Ru6ZnSi (P4/mmm, no. 123) (lattice parameters set to Fe6ZnSi values) was studied in HSE06, where its lowest optical-branch frequency at the BZ center (negative for an imaginary mode) equals -68.12 cm-1. Ba2Sr2Mg4Si3Ge (I4mm) was studied in PBEsol, where its lowest optical-branch frequency at the BZ center (negative for an imaginary mode) equals 76.65 cm-1. MgGeP2O8 (C2/m, no. 12) (uniaxial strain ε = -1% along [001]) was studied in r²SCAN+D3(BJ), where its lowest optical-branch frequency at the BZ center (negative for an imaginary mode) equals 176.2 cm-1, its average high-frequency dielectric constant equals 2.931 and its zero-frequency electronic refractive index (directional average) equals 1.712. Within SevenNet-l3i5 (machine-learned potential), MgVGe (P4/nmm) is found to have a lowest optical-branch frequency at the BZ center (negative for an imaginary mode) of 86.63 cm-1. HfNbCSn (P-6m2, no. 187) was studied in PET-MAD-S 1.6 (machine-learned potential), where its lowest optical-branch frequency at the BZ center (negative for an imaginary mode) equals 59.41 cm-1. Cu2Ga2Se3Te (C2, no. 5) was studied in SevenNet-l3i5 (machine-learned potential), where its lowest optical-branch frequency at the BZ center (negative for an imaginary mode) equals 58.32 cm-1. Within r2SCAN, Ag2Mg2In2TeSe5 (P1, no. 1) is found to have a lowest optical-branch frequency at the BZ center (negative for an imaginary mode) of 30.95 cm-1. Within LDA, SiC (Cmmm, no. 65) (at a pressure of 3 GPa) is found to have a lowest optical-branch frequency at the BZ center (negative for an imaginary mode) of 230.2 cm-1. IrRhCdIn (F-43m) was studied in HSE06, where its lowest optical-branch frequency at the BZ center (negative for an imaginary mode) equals 140.1 cm-1. Within SevenNet-l3i5 (machine-learned potential), In4AlN5 (Imm2, no. 44) (uniaxial strain ε = +2.4% along [010]) is found to have a lowest optical-branch frequency at the BZ center (negative for an imaginary mode) of 80.84 cm-1. Mg3CdO4 (Pmmm, no. 47) (uniaxial strain ε = +0.75% along [100]) was studied in r²SCAN+D3(BJ), where its lowest optical-branch frequency at the BZ center (negative for an imaginary mode) equals 121.7 cm-1, its average high-frequency dielectric constant equals 3.559 and its zero-frequency electronic refractive index (directional average) equals 1.887. Within HSE06, InGa4As5 (R3m, no. 160) is found to have a lowest optical-branch frequency at the BZ center (negative for an imaginary mode) of 40.62 cm-1. Cu2AlBSe4 (I-4, no. 82) (uniaxial strain ε = +1.5% along [001]) was studied in PBEsol, where its lowest optical-branch frequency at the BZ center (negative for an imaginary mode) equals 67.48 cm-1. Within PET-OMAD-S (machine-learned potential), PbSnSe2 (P4/mmm, no. 123) (biaxially strained by -1.6% in the (001) plane) is found to have a lowest optical-branch frequency at the BZ center (negative for an imaginary mode) of -45.13 cm-1. RbLi2As (Fm-3m, no. 225) was studied in SevenNet-l3i5 (machine-learned potential), where its lowest optical-branch frequency at the BZ center (negative for an imaginary mode) equals 59.12 cm-1. NaBiHf2O6 (Imm2, no. 44) was studied in MACE-MPA-0 (machine-learned potential), where its lowest optical-branch frequency at the BZ center (negative for an imaginary mode) equals -30.65 cm-1. Within PBEsol, Rb4SSe (P4/mmm) (+0.5% biaxial strain in the (001) plane) is found to have a lowest optical-branch frequency at the BZ center (negative for an imaginary mode) of 47.67 cm-1, an average high-frequency dielectric constant of 3.338, a zero-frequency electronic refractive index (directional average) of 1.827 and an optical anisotropy Δn (ne − no) of 0.000. YMoN3 (Ama2, no. 40) (biaxially strained by +1.5% in the (010) plane) was studied in PBEsol, where its lowest optical-branch frequency at the BZ center (negative for an imaginary mode) equals 57.18 cm-1. Within PET-MAD-S 1.6+D3(BJ) (machine-learned potential), FrInS2 (C2/c, no. 15) is found to have a lowest optical-branch frequency at the BZ center (negative for an imaginary mode) of 20.35 cm-1. Within HSE06, RhSn2 (I4/mcm, no. 140) (biaxially strained by +1% in the (110) plane) is found to have a lowest optical-branch frequency at the BZ center (negative for an imaginary mode) of 93.94 cm-1. Within HSE06, WPt2Cu (P4/mmm) (+0.75% biaxial strain in the (100) plane) is found to have a lowest optical-branch frequency at the BZ center (negative for an imaginary mode) of 100.8 cm-1. Within PBEsol, ScGaN2 (R3m) is found to have a lowest optical-branch frequency at the BZ center (negative for an imaginary mode) of 73.45 cm-1. Within PBEsol, InGaAsSb (Pmm2) is found to have a lowest optical-branch frequency at the BZ center (negative for an imaginary mode) of 31.59 cm-1. ScZrRuFe (F-43m, no. 216) (biaxially strained by -2.25% in the (001) plane) was studied in PET-OMat-S (machine-learned potential), where its lowest optical-branch frequency at the BZ center (negative for an imaginary mode) equals 173.1 cm-1. Ge3InGaTe6 (R3m, no. 160) (lattice parameters set to Ge3BiGaTe6 values) was studied in rVV10, where its lowest optical-branch frequency at the BZ center (negative for an imaginary mode) equals 16.62 cm-1. Ca2ZrSnN4 (P2/m, no. 10) (at a pressure of 6 GPa) was studied in r2SCAN, where its lowest optical-branch frequency at the BZ center (negative for an imaginary mode) equals 109.3 cm-1. Cu2HgPbS4 (I-42m, no. 121) (at a pressure of 1 GPa) was studied in r2SCAN, where its lowest optical-branch frequency at the BZ center (negative for an imaginary mode) equals 43.98 cm-1. Within PET-MAD-S 1.6 (machine-learned potential), Cs2SrCaCl6 (Fm-3m, no. 225) is found to have a lowest optical-branch frequency at the BZ center (negative for an imaginary mode) of -64.16 cm-1. Within r2SCAN, SrCa5O6 (C2/m) (-1.5% biaxial strain in the (001) plane, other dimensions held) is found to have a lowest optical-branch frequency at the BZ center (negative for an imaginary mode) of 160.6 cm-1, an average high-frequency dielectric constant of 3.543 and a zero-frequency electronic refractive index (directional average) of 1.882. Within r2SCAN, Ti2Co3NiAl6 (I4mm) (at 1.5 GPa) is found to have a lowest optical-branch frequency at the BZ center (negative for an imaginary mode) of 158.4 cm-1. AgScTe2 (P-4m2, no. 115) was studied in PBEsol, where its lowest optical-branch frequency at the BZ center (negative for an imaginary mode) equals 21.56 cm-1. Within r2SCAN, rhombohedral BiAlO3 (R3c, no. 161) (ε_biax = +2.4% in the (11-20) plane, all other strains zero) is found to have a lowest optical-branch frequency at the BZ center (negative for an imaginary mode) of 52.32 cm-1, an average high-frequency dielectric constant of 5.171 and a zero-frequency electronic refractive index (directional average) of 2.274.